With DFT-PBEsol, we obtain for Pd3InSn2 (#65) a unit-cell volume of 240.3 Å³, a number of atoms in the cell of 12 and a volume per atom of 20.02 Å³.